B2 TbMg(100) deposited on cubic GeTe(100)
functional: r2SCAN+rVV10
remark: this method failed a lab check: work of separation
work of separation per unit area: 2.83 J m⁻²

β-PbF₂(110) deposited on cubic BaZrO₃(110)
functional: r2SCAN+rVV10
work of separation per unit area: 1.53 J m⁻²
minimum interfacial distance: 2.18 Å
interfacial dipole shift: -0.350 eV

cubic YMg(100) deposited on cubic VN(100)
functional: r2SCAN+rVV10
work of separation per unit area: 2.27 J m⁻²
minimum interfacial distance: 2.27 Å
work function of YMg minus that of VN: -0.73 eV

Pnnm RuP2(101) on Fm-3m LiI(100)
functional: r2SCAN+rVV10
work of separation per unit area: 0.523 J m⁻²
minimum interfacial distance: 2.65 Å
interfacial dipole shift: 1.03 eV

rutile RuO₂(100) deposited on hexagonal MoS₂(0001)
functional: r2SCAN+rVV10
remark: this method failed a lab check: work of separation
work of separation per unit area: 0.30 J m⁻²

Pm-3m RuAl(100) on Pmmn Ag3Sn(100)
functional: r2SCAN+rVV10
work of separation per unit area: 3.42 J m⁻²
minimum interfacial distance: 2.68 Å
work function of RuAl minus that of Ag₃Sn: -0.183 eV

orthorhombic CaTi₂O₄(001) deposited on rock-salt MgO(100)
functional: r2SCAN+rVV10
remark: this method failed a lab check: work of separation
work of separation per unit area: 1.31 J m⁻²

cubic GaSb(111)A deposited on hexagonal WS₂(0001)
functional: r2SCAN+rVV10
work of separation per unit area: 0.338 J m⁻²
minimum interfacial distance: 3.33 Å
interfacial dipole shift: -0.295 eV

Fm-3m CaS(100) on Cmcm Ta3N5(001)
functional: r2SCAN+rVV10
work of separation per unit area: 1.00 J m⁻²
minimum interfacial distance: 2.42 Å
interfacial dipole shift: -0.29 eV

Fm-3m Pd(111) on R-3m GaGeTe(0001)
functional: r2SCAN+rVV10
remark: this method failed a lab check: work of separation
work of separation per unit area: 1.42 J m⁻²

I41/amd Zr9S2(001) on P213 RuSi(100)
functional: r2SCAN+rVV10
remark: this method failed a lab check: work of separation
work of separation per unit area: 4.23 J m⁻²

fcc Ag(111) deposited on brownmillerite-type Ca₂Al₂O₅(010)
functional: r2SCAN+rVV10
remark: this method failed a lab check: work of separation
work of separation per unit area: 0.956 J m⁻²

monoclinic MgGeO₃(010) deposited on cubic ZnSe(110)
functional: r2SCAN+rVV10
work of separation per unit area: 0.501 J m⁻²
minimum interfacial distance: 2.06 Å
interfacial dipole shift: -0.535 eV

trigonal Ge₂Sb₂Te₅(0001) deposited on ferroelectric orthorhombic ZrO₂(100)
functional: r2SCAN+rVV10
work of separation per unit area: 0.35 J m⁻²
minimum interfacial distance: 3.17 Å
interfacial dipole shift: -0.41 eV

P-3m1 SiTe2(01-11) on I-42m Cu2CdSnS4(001)
functional: r2SCAN+rVV10
remark: this method failed a lab check: work of separation
work of separation per unit area: 0.35 J m⁻²

orthorhombic Gd₃NbO₇(010) deposited on cubic MnS(100)
functional: r2SCAN+rVV10
work of separation per unit area: 0.86 J m⁻²
minimum interfacial distance: 1.89 Å
interfacial dipole shift: 0.46 eV